First-principles data

When Be_Ga–S_O in β-Ga2O3 is calculated with PBE0, the pairing energy (Be_Ga^{-} + S_O^{2+} -> (Be_Ga–S_O)^{+}, energy cost of separating the pair) is 1.52 eV and the pairing energy (Be_Ga^{-} + S_O^{0} -> (Be_Ga–S_O)^{-}, energy cost of separating the pair) is 0.44 eV.

When Mg_Al–V_N in AlN is calculated with r²SCAN, the pairing energy (Mg_Al^{-} + V_N^{3+} -> (Mg_Al–V_N)^{2+}, energy cost of separating the pair) is 2.11 eV, the pairing energy (Mg_Al^{-} + V_N^{2+} -> (Mg_Al–V_N)^{+}, energy cost of separating the pair) is 1.73 eV, the pairing energy (Mg_Al^{-} + V_N^{+} -> (Mg_Al–V_N)^{0}, energy cost of separating the pair) is 1.19 eV, the pairing energy (Mg_Al^{-} + V_N^{0} -> (Mg_Al–V_N)^{-}, energy cost of separating the pair) is 0.57 eV and the pairing energy (Mg_Al^{-} + V_N^{-} -> (Mg_Al–V_N)^{2-}, energy cost of separating the pair) is -0.06 eV.

We ran PBE0 on Ca_Zr–Si_Zr in baddeleyite (ZrO2) (remark: some electrons of Ca_Zr–Si_Zr(-3) may be the host's own) and found that its pairing energy (Ca_Zr^{2-} + Si_Zr^{-} -> (Ca_Zr–Si_Zr)^{3-}, energy cost of separating the pair) is 0.19 eV.

When Be on Ga's site next to Ga on As's site in zinc-blende GaAs (space group F-43m) is calculated with HSE06, the pairing energy (Be_Ga^{-} + Ga_As^{+} + h⁺ -> (Be_Ga–Ga_As)^{+}, energy cost of separating the pair) is 0.64 eV, the pairing energy (Be_Ga^{-} + Ga_As^{+} -> (Be_Ga–Ga_As)^{0}, energy cost of separating the pair) is 0.55 eV, the pairing energy (Be_Ga^{-} + Ga_As^{0} -> (Be_Ga–Ga_As)^{-}, energy cost of separating the pair) is 0.42 eV and the pairing energy (Be_Ga^{-} + Ga_As^{-} -> (Be_Ga–Ga_As)^{2-}, energy cost of separating the pair) is -0.33 eV.